Simulation summary

At the PBEsol level, CuInO (Cmme) (external pressure of 7.5 GPa) shows a maximum distance from O to its first-shell neighbors of 1.840 Å and a dilatation ΔV/V of -16.42 %.